Calculated properties

formula & symmetry & method & DOS near E_F (about ±0.2 eV) [states/eV per atom] & spin polarization near E_F [%] & largest local spin magnetic moment μ_spin [Bohr magnetons] \\
\hline
tetragonal Hf3VCo4 & P4/mmm, #123 & PBEsol & 1.094 & 11.08 & 0.987 \\